| crystal | space group | functional | result |
|---|---|---|---|
| orthorhombic Nb5Bi | Cmmm | r²SCAN | energy above the convex hull 55 meV/atom; E_coh 5.72 eV/atom; electronic density of states at the Fermi level N(E_F) 0.76 per eV per atom; γ_bare 10.74 mJ/(mol K²); crystallographic density D_x 9.80 g/cm^3; energy of formation including the spin-orbit interaction 0.046 eV/atom |
| orthorhombic ScNiSi2 | Immm | r²SCAN | energy above the convex hull 24 meV/atom; E_coh 5.25 eV/atom; electronic density of states at the Fermi level N(E_F) 0.36 per eV per atom; γ_bare 3.36 mJ/(mol K²); crystallographic density D_x 4.51 g/cm^3 |
| hexagonal CaNi3Sn2 | P63/mmc | r²SCAN | energy above the convex hull 50 meV/atom; E_coh 4.07 eV/atom; electronic density of states at the Fermi level N(E_F) 0.49 per eV per atom; γ_bare 6.84 mJ/(mol K²); crystallographic density D_x 6.86 g/cm^3; energy of formation including the spin-orbit interaction -0.307 eV/atom |
| orthorhombic Ca2PdN | Cmcm | r²SCAN | energy above the convex hull 117 meV/atom; E_coh 4.01 eV/atom; electronic density of states at the Fermi level N(E_F) 0.18 per eV per atom; γ_bare 1.76 mJ/(mol K²); crystallographic density D_x 4.40 g/cm^3 |